{"formula": "wurtzite InSb", "sg": "P6_3mc", "case": "conduction-band electrons", "xc": "HSE06 + SOC", "thermoelectric power at room temperature and a carrier density of 1e+18 cm⁻³ [μV K⁻¹]": -73, "thermoelectric power at room temperature and a carrier density of 1e+19 cm⁻³ [μV K⁻¹]": -30}